DFT results

Within DFT (LDA), Br2Cl2MgPb (Cm, #8) is found to have a unit-cell volume of 317.5 Å³ and a number of formula units Z of 2.

BrClO8Sb4Sc2 (I4/mmm, #139) was studied in AM05, where its cell volume equals 478.3 Å³, its number of atoms in the cell equals 32 and its volume per atom equals 14.95 Å³.

Within DFT-PBEsol, Al5Cu4Mn (P4/mmm, #123) is found to have a unit-cell volume (Z = 1) of 127.4 Å³.

Within MEAM (force field), gamma-titanium aluminide is found to have a cell volume V (2 atoms) of 33.09 Å³.